Calculated properties

La4NCl5 (space group C2/m, monoclinic) was studied in r2SCAN, with a whole hole, where its cross-section σ at the first nitrogen K-edge NEXAFS peak with a full 1s hole equals 1.034 Mb, its N K-edge first-peak energy with a full core hole equals 397.35 eV, its first-inflection energy of the nitrogen K absorption edge with a full 1s core hole equals 396.7 eV and its position of the nitrogen K-edge absorption maximum in the full core-hole (FCH) approximation equals 400.3 eV.